crystal  method  remark  n (λ = 633 nm)
amorphous Sn41Al30Ga29 oxide  r2SCAN with HSE06's shift  a learned potential made the glass  1.911
amorphous Al37In36Zn27 oxide  r2SCAN with HSE06's shift  a learned potential made the glass  1.909